First-principles data

CGe8Si3 (P3m1)
functional: r2SCAN
min. optical phonon freq. at Γ (imag. as negative): 44.69 cm-1